DFT results

Compound; Space group; Method; Result
monoclinic UMnTl2Se4; P2/m; r2SCAN+rVV10; "energy above the hull (EAH) 53 meV/atom; cohesive energy 4.08 eV per atom; DOS at the Fermi level 0.22 per eV per atom; band-structure Sommerfeld coefficient γ_band 4.16 mJ/(mol K²); crystal density 7.74 g/cm³; ΔHf (incl. SOC) -0.922 eV per atom"
hexagonal Au2Mg3Sr; P6/mmm; r2SCAN meta-GGA; "energy above the hull (EAH) 17 meV/atom; cohesive energy 2.87 eV per atom; DOS at the Fermi level 0.44 per eV per atom; band-structure Sommerfeld coefficient γ_band 6.18 mJ/(mol K²); crystal density 6.63 g/cm³; ΔHf (incl. SOC) -0.582 eV per atom"
cubic PbPdLi2; F-43m; r2SCAN meta-GGA; "energy above the hull (EAH) 0.0 meV/atom; cohesive energy 2.98 eV per atom; DOS at the Fermi level 0.33 per eV per atom; band-structure Sommerfeld coefficient γ_band 3.12 mJ/(mol K²); crystal density 8.02 g/cm³; ΔHf (incl. SOC) -0.465 eV per atom"
tetragonal Ru2CaSiAs; I4mm; r2SCAN meta-GGA; "energy above the hull (EAH) 8 meV/atom; cohesive energy 5.23 eV per atom; DOS at the Fermi level 0.55 per eV per atom; band-structure Sommerfeld coefficient γ_band 6.45 mJ/(mol K²); crystal density 6.62 g/cm³"
tetragonal Ir2CoTa; P4/mmm; r2SCAN meta-GGA; "energy above the hull (EAH) 5 meV/atom; cohesive energy 7.27 eV per atom; DOS at the Fermi level 0.47 per eV per atom; band-structure Sommerfeld coefficient γ_band 4.40 mJ/(mol K²); crystal density 18.4 g/cm³; ΔHf (incl. SOC) -0.542 eV per atom"
orthorhombic Pt2Mg4CaSr; Amm2; r2SCAN meta-GGA; "energy above the hull (EAH) 10 meV/atom; cohesive energy 3.41 eV per atom; DOS at the Fermi level 0.56 per eV per atom; band-structure Sommerfeld coefficient γ_band 10.56 mJ/(mol K²); crystal density 5.37 g/cm³; ΔHf (incl. SOC) -0.632 eV per atom"
Ba3PdAg3; C2/m; r2SCAN meta-GGA; "energy above the hull (EAH) 25 meV/atom; cohesive energy 3.03 eV per atom; DOS at the Fermi level 0.60 per eV per atom; band-structure Sommerfeld coefficient γ_band 9.87 mJ/(mol K²); crystal density 6.13 g/cm³"
TiNi6In; P-6m2; r2SCAN meta-GGA; "energy above the hull (EAH) 85 meV/atom; cohesive energy 4.58 eV per atom; DOS at the Fermi level 0.67 per eV per atom; band-structure Sommerfeld coefficient γ_band 12.64 mJ/(mol K²); crystal density 8.89 g/cm³"
tetragonal CuTaTi; P4/nmm; r2SCAN meta-GGA; "energy above the hull (EAH) 37 meV/atom; cohesive energy 5.57 eV per atom; DOS at the Fermi level 0.89 per eV per atom; band-structure Sommerfeld coefficient γ_band 6.30 mJ/(mol K²); crystal density 10.46 g/cm³; ΔHf (incl. SOC) -0.065 eV per atom"
EuC2; C2/c; r2SCAN meta-GGA; "energy above the hull (EAH) 44 meV/atom; cohesive energy 5.99 eV per atom; DOS at the Fermi level 0.63 per eV per atom; band-structure Sommerfeld coefficient γ_band 4.44 mJ/(mol K²); crystal density 5.76 g/cm³"
orthorhombic Ir6VTi5; Immm; r2SCAN meta-GGA; "energy above the hull (EAH) 0.0 meV/atom; cohesive energy 6.82 eV per atom; DOS at the Fermi level 0.42 per eV per atom; band-structure Sommerfeld coefficient γ_band 11.9 mJ/(mol K²); crystal density 13.55 g/cm³; ΔHf (incl. SOC) -0.913 eV per atom"
tetragonal Bi4SnIn4; I4/m; r2SCAN+rVV10; "energy above the hull (EAH) 131 meV/atom; cohesive energy 2.60 eV per atom; DOS at the Fermi level 0.56 per eV per atom; band-structure Sommerfeld coefficient γ_band 11.88 mJ/(mol K²); crystal density 9.09 g/cm³; ΔHf (incl. SOC) 0.086 eV per atom"
tetragonal GaRhLa; P4/nmm; r2SCAN meta-GGA; "energy above the hull (EAH) 44 meV/atom; cohesive energy 4.91 eV per atom; DOS at the Fermi level 0.81 per eV per atom; band-structure Sommerfeld coefficient γ_band 5.73 mJ/(mol K²); crystal density 7.66 g/cm³"
tetragonal GaIn4Ag3La2; P-4m2; r2SCAN meta-GGA; "energy above the hull (EAH) 27 meV/atom; cohesive energy 3.33 eV per atom; DOS at the Fermi level 0.41 per eV per atom; band-structure Sommerfeld coefficient γ_band 9.7 mJ/(mol K²); crystal density 7.73 g/cm³"
monoclinic Pd3BaSb2; C2/m; r2SCAN meta-GGA; "energy above the hull (EAH) 48 meV/atom; cohesive energy 3.97 eV per atom; DOS at the Fermi level 0.44 per eV per atom; band-structure Sommerfeld coefficient γ_band 6.24 mJ/(mol K²); crystal density 8.22 g/cm³; ΔHf (incl. SOC) -0.724 eV per atom"
orthorhombic InNi2Sr2; Cmmm; r2SCAN meta-GGA; "energy above the hull (EAH) 122 meV/atom; cohesive energy 3.19 eV per atom; DOS at the Fermi level 0.59 per eV per atom; band-structure Sommerfeld coefficient γ_band 7.00 mJ/(mol K²); crystal density 5.55 g/cm³"